crystal; space group; method; result
monoclinic Rb2MgU2Te6; C2/m; r2SCAN+rVV10; "mean Bader charge (Rb) 0.80 e; mean Bader charge (Mg) 1.65 e; mean Bader charge (U) 1.77 e; mean Bader charge (Te) -1.13 e"
monoclinic AsP; C2/m; r2SCAN+rVV10; "mean Bader charge (As) 0.15 e; mean Bader charge (P) -0.15 e"
MgMnPt2; I4/mmm; r²SCAN; "mean Bader charge (Mg) 1.63 e; mean Bader charge (Mn) 0.93 e; mean Bader charge (Pt) -1.28 e"
orthorhombic TiNi2Pd3; Cmmm; r²SCAN; "mean Bader charge (Ti) 1.56 e; mean Bader charge (Ni) 0.00 e; mean Bader charge (Pd) -0.52 e"
tetragonal CuHg2GaTe4; I-42m; r2SCAN+rVV10; "mean Bader charge (Cu) 0.23 e; mean Bader charge (Hg) 0.14 e; mean Bader charge (Ga) 0.70 e; mean Bader charge (Te) -0.30 e"
rhombohedral Zn4Se3S; R3m; r²SCAN; "mean Bader charge (Zn) 0.87 e; mean Bader charge (Se) -0.83 e; mean Bader charge (S) -0.96 e"
Lu2CrH6; Fm-3m; r²SCAN; "mean Bader charge (Lu) 1.78 e; mean Bader charge (Cr) 0.31 e; mean Bader charge (H) -0.64 e"
tetragonal W2NiB2; P4/mbm; r²SCAN; "mean Bader charge (W) 0.96 e; mean Bader charge (Ni) -0.15 e; mean Bader charge (B) -0.88 e"
tetragonal Ta8N; P4_2/mnm; r²SCAN; "mean Bader charge (Ta) 0.23 e; mean Bader charge (N) -1.86 e"
monoclinic Hf3Ir7Si4; C2/m; r²SCAN; "mean Bader charge (Hf) 1.89 e; mean Bader charge (Ir) -1.43 e; mean Bader charge (Si) 1.09 e"
rhombohedral Cu2CoTi3S8; R-3m; r²SCAN; "mean Bader charge (Cu) 0.62 e; mean Bader charge (Co) 0.84 e; mean Bader charge (Ti) 1.83 e; mean Bader charge (S) -0.95 e"
monoclinic C11H13N5O4; P2_1; r2SCAN+rVV10; "mean Bader charge (C) 0.74 e; mean Bader charge (H) 0.23 e; mean Bader charge (O) -1.14 e; mean Bader charge (N) -1.30 e"